Calculated properties

## HfZr2O5Te (space group P-3m1)
r²SCAN+rVV10 results
total spin moment per formula unit: 0.00 μB

## trigonal Y2Zr3C4 (space group P-3m1)
r²SCAN results
total spin moment per formula unit: 0.00 μB

## Co2MnWO6 (space group R3)
r²SCAN+U results
remark: the magnetic order is undecided
total spin moment per formula unit: 0.00 μB

## Fe3Co2 (space group I4/mmm)
PBEsol results
total spin moment per formula unit: 11.29 μB

## monoclinic CdCuV2O7 (space group C2)
PBEsol results
remark: doubtful: the run may have ended in a false, metastable or unconverged electronic or spin state
total spin moment per formula unit: 0.00 μB

## orthorhombic K2PtSb2 (space group Cmmm)
r²SCAN+rVV10 results
total spin moment per formula unit: 0.00 μB

## tetragonal KRu2B2 (space group I4/mmm)
r²SCAN results
remark: the magnetic order is undecided
total spin moment per formula unit: 0.51 μB

## orthorhombic LiCaN (space group Pnma)
r²SCAN results
total spin moment per formula unit: 0.00 μB

## cubic aluminum fluoride (space group Im-3)
r²SCAN results
total spin moment per formula unit: 0.00 μB

## NiRhF6 (space group P312)
HSEsol results
total spin moment per formula unit: 3.00 μB

## B20 rhodium germanide (space group P213)
PBE results
total spin moment per formula unit: 0.00 μB

## tetragonal Ta4SeS (space group P4mm)
vdW-DF-cx results
total spin moment per formula unit: 0.00 μB

## hexagonal TiRuSi (space group P-62m)
PBEsol results
total spin moment per formula unit: 0.00 μB

## Y2NiSnSe6 (space group C2/m)
r²SCAN+rVV10 results
total spin moment per formula unit: 0.00 μB

## monoclinic MnGeSb2TeSe4 (space group Cm)
PBE results
remark: another spin order may be lower
total spin moment per formula unit: 4.97 μB

## trigonal CaAgZnAs2 (space group P3m1)
r²SCAN results
total spin moment per formula unit: 0.00 μB

## orthorhombic La2CoS (space group Cmcm)
r²SCAN+rVV10 results
total spin moment per formula unit: 0.00 μB

## hexagonal GdHgTl (space group P63/mmc)
PBEsol results
remark: another spin order may be lower
total spin moment per formula unit: 7.73 μB

## hexagonal Sr3Mn4O9 (space group P-6m2)
r²SCAN+U results
total spin moment per formula unit: 0.00 μB

## Ti3RhB4 (space group Pmmm)
PBE results
total spin moment per formula unit: 0.00 μB

## MnFeNi2 (space group I-4m2)
PBE results
remark: another spin order may be lower
total spin moment per formula unit: 7.35 μB

## monoclinic LiBeBO3 (space group Cc)
r²SCAN results
total spin moment per formula unit: 0.00 μB

## monoclinic barium iridate (space group C2/m)
r²SCAN results
total spin moment per formula unit: 0.00 μB

## monoclinic Li5Ni13O18 (space group C2/m)
r²SCAN+U results
remark: the magnetic order is undecided
total spin moment per formula unit: 5.00 μB